Within r2SCAN, a neutral vacancy on the O sublattice (V$_\text{O}$) in As$_{4}$NbO$_{20}$Ta$_{3}$ [P4, No. 75] (O-rich limit) is found to have an energy of formation of 2.4 eV.
Within PET-OMat-S (machine-learned potential), a neutral Au-on-Ru antisite (Au$_\text{Ru}$) in La-Ru-Au compound La$_{5}$Ru$_{2}$Au [Fmmm, No. 69] (32-atom supercell, referenced to the pure elements) is found to have an energy of formation of -0.9 eV.
A neutral vacancy on the O sublattice (V$_\text{O}$) (next to 3 Mn and 1 Ni) in inverse spinel Mn$_{2}$NiO$_{4}$ [Imma, No. 74] (28-atom supercell, referenced to the pure elements) was studied in r2SCAN, where its energy of formation equals 4.0 eV.
Within PET-OMat-S (machine-learned potential), a neutral Y-on-Pd antisite (Y$_\text{Pd}$) (11-fold site) in La-Y-Pd-Al compound LaYPd$_{4}$Al$_{2}$ [P-6m2, No. 187] (32-atom supercell, referenced to the pure elements) is found to have an energy of formation of 2.4 eV.